DFT results

DFT-r2SCAN run on CuPdLaSb2 in P4/nmm, No. 129 finished: lanthanum 5d density of states at the Fermi energy per eV per lanthanum atom = 0.54, lanthanum 4f density of states at the Fermi energy per eV per lanthanum atom = 0.15, palladium 4d density of states at the Fermi energy per eV per palladium atom = 0.37, copper 3d density of states at the Fermi energy per eV per copper atom = 0.14, antimony 5s density of states at the Fermi energy per eV per antimony atom = 0.035, antimony 5p density of states at the Fermi energy per eV per antimony atom = 0.49
DFT-r2SCAN run on Co3Mg2Si in P6_3/mmc, No. 194 finished: cobalt 3d density of states at the Fermi energy per eV per cobalt atom = 1.00, silicon 3p density of states at the Fermi energy per eV per silicon atom = 0.34
DFT-r2SCAN run on In3Zr5Mg in P6_3/mcm, No. 193 finished: zirconium 4d density of states at the Fermi energy per eV per zirconium atom = 1.13, indium 5s density of states at the Fermi energy per eV per indium atom = 0.014, indium 5p density of states at the Fermi energy per eV per indium atom = 0.17
DFT-r2SCAN run on AuPt9Mg2 in P4/mmm, No. 123 finished: platinum 5d density of states at the Fermi energy per eV per platinum atom = 0.92, gold 5d density of states at the Fermi energy per eV per gold atom = 0.24
DFT-r2SCAN run on Al3PdZr2 in P6_3/mmc, No. 194 finished: zirconium 4d density of states at the Fermi energy per eV per zirconium atom = 0.96, palladium 4d density of states at the Fermi energy per eV per palladium atom = 0.23, aluminum 3p density of states at the Fermi energy per eV per aluminum atom = 0.17
DFT-r2SCAN run on BiPd9La2 in P4/mmm, No. 123 finished: lanthanum 5d density of states at the Fermi energy per eV per lanthanum atom = 0.24, lanthanum 4f density of states at the Fermi energy per eV per lanthanum atom = 0.033, palladium 4d density of states at the Fermi energy per eV per palladium atom = 0.11, bismuth 6s density of states at the Fermi energy per eV per bismuth atom = 0.020, bismuth 6p density of states at the Fermi energy per eV per bismuth atom = 0.50
DFT-r2SCAN run on Zn12Ag3Mn in P4/mmm, No. 123 finished: manganese 3d density of states at the Fermi energy per eV per manganese atom = 0.71, silver 4d density of states at the Fermi energy per eV per silver atom = 0.036, zinc 3d density of states at the Fermi energy per eV per zinc atom = 0.006
DFT-r2SCAN run on Ga4NiTb in Cmcm, No. 63 finished: terbium 5d density of states at the Fermi energy per eV per terbium atom = 0.42, nickel 3d density of states at the Fermi energy per eV per nickel atom = 0.31, gallium 4s density of states at the Fermi energy per eV per gallium atom = 0.048, gallium 4p density of states at the Fermi energy per eV per gallium atom = 0.20
DFT-r2SCAN run on TiNbRu2 in Fm-3m finished: titanium 3d density of states at the Fermi energy per eV per titanium atom = 0.95, niobium 4d density of states at the Fermi energy per eV per niobium atom = 0.84, ruthenium 4d density of states at the Fermi energy per eV per ruthenium atom = 0.71
r2SCAN+rVV10 run on BiLa7Sb2N2 in I4/mmm, No. 139 finished: lanthanum 5d density of states at the Fermi energy per eV per lanthanum atom = 1.15, lanthanum 4f density of states at the Fermi energy per eV per lanthanum atom = 0.15, bismuth 6s density of states at the Fermi energy per eV per bismuth atom = 0.009, bismuth 6p density of states at the Fermi energy per eV per bismuth atom = 0.16, antimony 5s density of states at the Fermi energy per eV per antimony atom = 0.006, antimony 5p density of states at the Fermi energy per eV per antimony atom = 0.12
DFT-r2SCAN run on Sn3Ir2Ti3 in P-62m, No. 189 finished: titanium 3d density of states at the Fermi energy per eV per titanium atom = 0.93, iridium 5d density of states at the Fermi energy per eV per iridium atom = 0.35, tin 5s density of states at the Fermi energy per eV per tin atom = 0.047, tin 5p density of states at the Fermi energy per eV per tin atom = 0.24
DFT-r2SCAN run on Cu3Pt12Mo in P4/mmm, No. 123 finished: molybdenum 4d density of states at the Fermi energy per eV per molybdenum atom = 1.28, platinum 5d density of states at the Fermi energy per eV per platinum atom = 0.80, copper 3d density of states at the Fermi energy per eV per copper atom = 0.28
DFT-r2SCAN run on GaPtBiO6 in P-31c, No. 163 finished: bismuth 6s density of states at the Fermi energy per eV per bismuth atom = 0.014, bismuth 6p density of states at the Fermi energy per eV per bismuth atom = 0.004, platinum 5d density of states at the Fermi energy per eV per platinum atom = 0.36, gallium 4s density of states at the Fermi energy per eV per gallium atom = 0.003, gallium 4p density of states at the Fermi energy per eV per gallium atom = 0.003, oxygen 2p density of states at the Fermi energy per eV per oxygen atom = 0.14
r2SCAN+rVV10 run on La2CaN in R3m, No. 160 finished: calcium 3d density of states at the Fermi energy per eV per calcium atom = 0.27, lanthanum 5d density of states at the Fermi energy per eV per lanthanum atom = 0.27, lanthanum 4f density of states at the Fermi energy per eV per lanthanum atom = 0.044, nitrogen 2p density of states at the Fermi energy per eV per nitrogen atom = 0.063
DFT-r2SCAN run on PdAg6Au12 in R-3 finished: palladium 4d density of states at the Fermi energy per eV per palladium atom = 0.31, silver 4d density of states at the Fermi energy per eV per silver atom = 0.045, gold 5d density of states at the Fermi energy per eV per gold atom = 0.087
DFT-r2SCAN run on NiCe2B10 in Pbam, No. 55 finished: cerium 5d density of states at the Fermi energy per eV per cerium atom = 0.19, cerium 4f density of states at the Fermi energy per eV per cerium atom = 2.16, nickel 3d density of states at the Fermi energy per eV per nickel atom = 0.34, boron 2p density of states at the Fermi energy per eV per boron atom = 0.079
DFT-r2SCAN run on ZnIr3Cr2 in P4/mmm, No. 123 finished: chromium 3d density of states at the Fermi energy per eV per chromium atom = 0.84, iridium 5d density of states at the Fermi energy per eV per iridium atom = 0.65, zinc 3d density of states at the Fermi energy per eV per zinc atom = 0.016
DFT-r2SCAN run on Co12ScB6 in R-3m, No. 166 finished: scandium 3d density of states at the Fermi energy per eV per scandium atom = 0.36, cobalt 3d density of states at the Fermi energy per eV per cobalt atom = 0.89, boron 2p density of states at the Fermi energy per eV per boron atom = 0.17
r2SCAN+rVV10 run on La4GeAs2Te in P2/m finished: tellurium 5s density of states at the Fermi energy per eV per tellurium atom = 0.00, tellurium 5p density of states at the Fermi energy per eV per tellurium atom = 0.015
DFT-r2SCAN run on RhNi2Sc8 in C2/m, No. 12 finished: scandium 3d density of states at the Fermi energy per eV per scandium atom = 0.77, nickel 3d density of states at the Fermi energy per eV per nickel atom = 0.33, rhodium 4d density of states at the Fermi energy per eV per rhodium atom = 0.10
r2SCAN+rVV10 run on PuNiBaSe3 in Cmcm, No. 63 finished: barium 5d density of states at the Fermi energy per eV per barium atom = 0.071, nickel 3d density of states at the Fermi energy per eV per nickel atom = 0.99, plutonium 6d density of states at the Fermi energy per eV per plutonium atom = 0.094, plutonium 5f density of states at the Fermi energy per eV per plutonium atom = 1.75, selenium 4p density of states at the Fermi energy per eV per selenium atom = 0.093
DFT-r2SCAN run on EuBa5 in Cmmm, No. 65 finished: barium 5d density of states at the Fermi energy per eV per barium atom = 0.65, europium 5d density of states at the Fermi energy per eV per europium atom = 0.61, europium 4f density of states at the Fermi energy per eV per europium atom = 0.057
DFT-r2SCAN run on ordered ScPtIn0.5Al1.5 in Cm, No. 8 finished: scandium 3d density of states at the Fermi energy per eV per scandium atom = 0.68, platinum 5d density of states at the Fermi energy per eV per platinum atom = 0.14, indium 5s density of states at the Fermi energy per eV per indium atom = 0.019, indium 5p density of states at the Fermi energy per eV per indium atom = 0.25, aluminum 3p density of states at the Fermi energy per eV per aluminum atom = 0.24
DFT-r2SCAN run on Cu2PtSr2 in Immm, No. 71 finished: strontium 4d density of states at the Fermi energy per eV per strontium atom = 0.60, platinum 5d density of states at the Fermi energy per eV per platinum atom = 0.18, copper 3d density of states at the Fermi energy per eV per copper atom = 0.082